Calculated properties

With r2SCAN shifted to the HSE06 gap, we obtain for rhombohedral ZnB9N in R-3m, rhombohedral a calculated onset above band gap of 0.85 eV, an onset of direct absorption at 10 per μm of 3.35 eV, a direct absorption at 589 nm of 0.00 per μm and an efficiency of an ideal solar cell 0.5 μm thick by direct absorption of 9.9 %. With r2SCAN meta-GGA, we obtain for monoclinic Sc2NiPtAs2 in Pm, monoclinic an energy above hull of 39 meV/atom, a cohesive energy of 5.17 eV/atom, a density of 7.70 g/cm³ and a formation energy with spin-orbit coupling of -1.140 eV/atom. Calculations on modified pyrochlore RbFe2F6 with HSE06 hybrid DFT yield a calculated band gap of 1.49 eV. With r2SCAN meta-GGA, we obtain for tetragonal Ba3Sn2 in P43212, tetragonal a strongest Raman line of 82 cm-1, a strongest Raman line percent of area of 27, a strongest Raman line efficiency of 32000 ×10⁻⁹ per cm per sr, a total Raman efficiency of 120000 ×10⁻⁹ per cm per sr and a mean electronic permittivity of 18.80.